Simulation summary

| crystal | space group | theory | volume of the conventional unit cell (Z = 4) [Å³] | volume per atom [Å³] |
|---|---|---|---|---|
| tetragonal BSi₂P | I-42d | TPSSh | 242.2 | 15.14 |